Calculated properties

Ca3Hf3MgO12Zr [P41, no. 76]
functional: DFT (r2SCAN)
total spin moment per formula unit: 0.00 μB

CuIn24S36Si11 [P1, no. 1]
functional: r²SCAN+rVV10
remark: the magnetic order is undecided
total magnetic moment: 0.98 μB/formula unit

LaLuO5S2Ti2 [I4mm, no. 107]
functional: DFT (r2SCAN)
net moment: 0.00 μB/formula unit

Rb2Se2TeTi [Cmcm, no. 63]
functional: HSEsol
total spin moment per formula unit: 0.00 μB

BaO5Zr2 [C2/m, no. 12]
functional: DFT (r2SCAN)
total spin moment: 0.00 μB/formula unit

MoFe2GaN [P4/mmm]
functional: r²SCAN+SOC
total spin moment: 4.06 μB/formula unit

AlGe2S4 [Fd-3m, no. 227]
functional: r²SCAN+rVV10
magnetic moment: 0.00 μB per formula unit

LiPRa [P4/nmm, no. 129]
functional: r²SCAN+rVV10
magnetic moment: 0.00 μB per formula unit